Computed values

HSE06 run on CaFePoO6 in P-31c finished: largest sphere-integrated Fe moment magnitude = 3.33 μ_B, largest sphere-integrated O moment magnitude = 0.12 μ_B
r2SCAN + spin-orbit coupling run on cubic CsPbCl3 in Pm-3m finished: ni(600 K) = 2e+14 cm⁻³, ni(900 K) = 1.3e+16 cm⁻³
r2SCAN+rVV10 shifted to the HSE06 gap run on Fr2NaPuCl6 in Fm-3m finished: RI (long-wavelength limit) = 1.65, electronic dielectric constant = 2.71, index of refraction at 589 nm = 1.66, Abbe number = 57, direct absorption edge (α = 1 μm⁻¹) = 4.03 eV, calculated E_onset − Eg = 0.27 eV
r2SCAN with HSE06 band edges run on alpha-MgAgSb, strontium on the silver site (Sr_Ag), 8e position (0.28, 0.28, 0.25), grown under conditions most conducive to this defect (remark: further charges may be stable) finished: formation energy for EF in the middle of the band gap = 2.36 eV
r2SCAN+rVV10 run on Sc2IrTe6 in P-3m1, (0001) facet finished: work function = 6.01 eV
r2SCAN with HSE06 band edges run on ordered Mg0.25Zn0.75S in I-42m, gadolinium on the zinc site (Gd_Zn), 4d site at (0, 0.5, 0.25) finished: 0–0 transition energy for hole capture starting from charge state 0 = 3.45 eV, Franck–Condon shift for hole capture at charge 0 = 0.57 eV, average vibrational quantum for hole capture by a center of charge 0 = 27 meV, Huang–Rhys factor (lower bound) for hole capture in the 0 charge state = 21.3, classical NMP hole-capture barrier (initial charge state 0) = 3.59 eV, photoluminescence peak energy for radiative recombination of a valence-band hole with the defect in charge state 0 = 2.87 eV
r2SCAN shifted to the HSE06 gap run on Sr2LaPaN4 in P2/m finished: RI (long-wavelength limit) = 2.55, electronic dielectric constant = 6.48, index of refraction at 589 nm = 2.88, birefringence in the long-wavelength limit = 0.173, birefringence (λ = 589 nm) = 0.234, direct absorption edge (α = 1 μm⁻¹) = 2.01 eV
PET-MAD-S 1.6 (machine-learned potential) run on MoAl3Cu2 in P4/mmm finished: lowest q = 0 optical phonon frequency ν_opt (minus sign if imaginary) = 104.0 cm-1
HSE06 + spin-orbit coupling run on Pb2VO2F5 in P-1, electrons finished: thermopower at 300 K for a doping level of 1e+18 cm⁻³ = -682 μV K⁻¹, thermopower at 300 K for a doping level of 1e+19 cm⁻³ = -484 μV K⁻¹, thermopower at 300 K for a doping level of 1e+20 cm⁻³ = -287 μV K⁻¹, thermopower at 300 K for a doping level of 1e+21 cm⁻³ = -102 μV K⁻¹
r2SCAN run on KYbSiS4 in P21 finished: principal EFG component Vzz at the K site = 0.90 ×10²¹ V/m², potassium electric field gradient (EFG) asymmetry parameter = 0.55, absolute value of the nuclear quadrupole coupling constant of potassium = 1.32 MHz, highest pure quadrupole resonance frequency of potassium = 0.691 MHz, principal EFG component Vzz at the Si site = -0.90 ×10²¹ V/m², silicon electric field gradient (EFG) asymmetry parameter = 0.64
r2SCAN run on Ti2Ge in I4/mcm finished: avg. Bader charge (Ti) = 0.80 e, avg. Bader charge (Ge) = -1.60 e
r2SCAN+rVV10 run on PbHfS3 in Pnma finished: formation energy from the elements = -1.37 eV atom⁻¹
r2SCAN run on Rb3NaF4 in I4/mmm finished: hole effective mass in the ab plane = 11 m_e, effective hole mass along the crystallographic c axis = 1.2 m_e
r2SCAN with HSE06 band edges run on La2O2Te in I4/mmm, lanthanum-site vacancy (V_La), at the chemical potential limit most favorable to the defect finished: defect formation energy at the valence band maximum (q = 0) = 4.23 eV, defect formation energy at the valence band maximum (q = -1) = 4.25 eV, defect formation energy at the valence band maximum (q = -2) = 4.32 eV, defect formation energy at the valence band maximum (q = -3) = 4.47 eV
r2SCAN+U run on KFePdF6 in P312 finished: hole effective mass in the ab plane = 12 m_e
r2SCAN run on Ba3B6O11(OH)2 in Pc finished: elastic tensor component C44 = 33.4 GPa, elastic tensor component C55 = 38.2 GPa, elastic tensor component C66 = 33.1 GPa, elastic tensor component C15 = 0.3 GPa, elastic tensor component C25 = 10.2 GPa, elastic tensor component C35 = 5.1 GPa
HSE06 + spin-orbit coupling run on GaSb0.5As0.5/In0.0625Al0.875Ga0.0625As heterojunction (substrate: In0.05Ga0.95As(001)) finished: conduction band offset of the second layer with respect to the first layer = -0.0469 eV, valence band offset of the first layer with respect to the second layer = 1.13 eV, calculated energy gap of the first layer = 0.863 eV, calculated energy gap of the second layer = 1.95 eV
PBEsol run on Fe3Al2Si3 in P-1, tantalum on the aluminum site (Ta_Al) (13-fold site), site fraction 1/8 (remark: doubtful: the cell isn't fully relaxed) finished: substitutional energy = 1.48 eV
r2SCAN run on m-LaNbO4 finished: n(O 2p) per atom summed over filled states = 4.8, occupied O 2p band center relative to the valence band maximum = -1.86 eV
r2SCAN run on AgInF4 in P21/c finished: vib. free energy (50 K) = 40 meV per atom, vib. free energy (100 K) = 35 meV per atom, vib. free energy (200 K) = 16 meV per atom, vib. free energy (298 K) = -13 meV per atom, vib. free energy (600 K) = -143 meV per atom, vib. free energy (1000 K) = -373 meV per atom
r2SCAN+rVV10 run on Rb4AgI2Br in P2/m finished: energy above the convex hull = 83 meV per atom, atomization energy per atom = 2.63 eV atom⁻¹, theoretical density = 3.57 g cm⁻³, formation energy with SOC = -1.260 eV atom⁻¹
r2SCAN+rVV10 shifted to the HSE06 gap run on C6H6Li2O6 in C2/m finished: calculated E_onset − Eg = 0.02 eV, direct absorption edge (α = 10 μm⁻¹) = 2.47 eV, direct absorption coefficient at 589 nm = 0.00 per μm, η_max of an ideal 0.5 μm thick solar cell (direct transitions only) = 13.6 %
r2SCAN run on Ba2HfVS6 in Fm-3m finished: real permittivity ε′ at 633 nm = 8.0, imaginary part of the dielectric function at 633 nm = 4.7
HSEsol+SOC run on InSnSb in P3m1, +0.75% strain applied along the [0001] axis finished: N(E) within ~0.2 eV of EF = 0.299 states/eV per atom, mean magnitude of the group velocity on the Fermi surface = 10.50 10⁵ m/s, E_strained − E_unstrained = 0.161 meV per atom, longitudinal stress in uniaxial tension (+) or compression (−) = 0.283 GPa